Task: estimate the HSE result for manganosite (MnO).
Answer: birefringence Δn (λ = 193 nm, HSE06 bands) 0.056 and real part of the complex refractive index at 193 nm from HSE06 bands 2.59